Simulation summary

When orthorhombic Y4RhSe3 (space group Cmmm) is calculated with r2SCAN, the σ_abs/V for a small spherical nanoparticle in water at λ = 400–700 nm is 14 μm²/μm³ and the σ_abs/V for a small spherical nanoparticle in water at λ = 700–1350 nm is 16 μm²/μm³. When Ca4Pd2Pt (space group R-3m) is calculated with r2SCAN, the σ_abs/V for a small spherical nanoparticle in water at λ = 400–700 nm is 30 μm²/μm³ and the σ_abs/V for a small spherical nanoparticle in water at λ = 700–1350 nm is 7.1 μm²/μm³. When HfNbSe4 (space group C2/m) is calculated with r2SCAN+rVV10, the σ_abs/V for a small spherical nanoparticle in water at λ = 400–700 nm is 17 μm²/μm³ and the σ_abs/V for a small spherical nanoparticle in water at λ = 700–1350 nm is 7.0 μm²/μm³. We ran r2SCAN on orthorhombic Sc4Rh3Ge (space group Pmmm) and found that its σ_abs/V for a small spherical nanoparticle in water at λ = 400–700 nm is 20 μm²/μm³ and its σ_abs/V for a small spherical nanoparticle in water at λ = 700–1350 nm is 5.4 μm²/μm³. We ran r2SCAN on rhombohedral ZnSbF6 (space group R-3) and found that its σ_abs/V for a small spherical nanoparticle in water at λ = 400–700 nm is 0.29 μm²/μm³ and its σ_abs/V for a small spherical nanoparticle in water at λ = 700–1350 nm is 8.2 μm²/μm³. We ran r2SCAN on monoclinic Ag2Zn (space group C2/c) and found that its σ_abs/V for a small spherical nanoparticle in water at λ = 400–700 nm is 18 μm²/μm³ and its σ_abs/V for a small spherical nanoparticle in water at λ = 700–1350 nm is 1.3 μm²/μm³. We ran r2SCAN on orthorhombic NdPdGa (space group Pnma) and found that its σ_abs/V for a small spherical nanoparticle in water at λ = 400–700 nm is 22 μm²/μm³ and its σ_abs/V for a small spherical nanoparticle in water at λ = 700–1350 nm is 5.1 μm²/μm³. We ran r2SCAN on tetragonal TaFeRh2 (space group P4/mmm) and found that its σ_abs/V for a small spherical nanoparticle in water at λ = 400–700 nm is 6.9 μm²/μm³ and its σ_abs/V for a small spherical nanoparticle in water at λ = 700–1350 nm is 3.2 μm²/μm³.